r2SCAN+rVV10 run on HfRh3B (Pm-3m) finished: unit cell volume (5 atoms) = 68.15 Å³
SevenNet-l3i5+D3(BJ) (machine-learned potential) run on GaAl2InPAs3 (Pm) finished: unit cell volume = 187.3 Å³, number of formula units Z = 1, volume per atom = 23.42 Å³
r2SCAN+rVV10 run on CsNaSn2Se5 (P-1) finished: unit cell volume = 557.1 Å³, number of formula units Z = 2
r2SCAN run on Y2NbO5 (P-1) finished: unit cell volume (Z = 2) = 213.8 Å³
PBEsol run on Pt3S2 (R32) finished: unit cell volume (hexagonal axes, 15 atoms) = 251.3 Å³
GFN1-xTB (tight binding) run on ordered W0.5Mo0.5Se2 (P-6m2) (remark: doubtful: it relaxed to a cell whose proportions differ from the given one's by over 8%) finished: unit cell volume (6 atoms) = 116.1 Å³, volume per atom = 19.34 Å³
HSE06 run on TaPt2Ni (I-4m2) finished: unit cell volume = 115.4 Å³, number of formula units Z = 2
r2SCAN run on zincblende CoO finished: unit cell volume (8 atoms) = 91.52 Å³, volume per atom = 11.44 Å³
mBEEF run on MgPb3SnTe5 (R3m) finished: unit cell volume (hexagonal axes, Z = 3) = 963.5 Å³
r2SCAN+SOC run on Ti5Ge (Cmmm) finished: unit cell volume (12 atoms) = 197.3 Å³
r2SCAN run on SrIrGe2 (R-3m) finished: unit cell volume (hexagonal axes, Z = 3) = 254.8 Å³, volume per atom = 21.24 Å³
r2SCAN+rVV10 run on LiCuAsP3 (P-1) finished: unit cell volume = 208.7 Å³, number of formula units Z = 2, volume per atom = 17.39 Å³
r2SCAN run on FrPt(SO4)2 (P-1) finished: unit cell volume = 197.9 Å³, number of atoms in the cell = 12
vdW-DF-cx run on CaGeTe2 (P4/mmm) finished: unit cell volume = 117.9 Å³, number of formula units Z = 1
r2SCAN+rVV10 run on Rb4HgBr7 (C2/m) finished: unit cell volume (24 atoms) = 916.8 Å³, volume per atom = 38.20 Å³
r2SCAN run on Ti5Te4 (I4/m) finished: unit cell volume (18 atoms) = 417.1 Å³